formula; space group; method; computed energy band gap [eV]
C8H20ClCrNO3; C2; HSE06; 4.63
FeNi2Pt8; C2/m; r²SCAN; 0.00